First-principles data

compound, space group, method, result
PdAu₅Bi₄, I4, r²SCAN, unit cell volume 458.2 Å³; number of atoms in the cell 20; volume per atom 22.91 Å³
Nb3P, I-4, r²SCAN, unit cell volume 527.4 Å³; number of formula units Z 8; volume per atom 16.48 Å³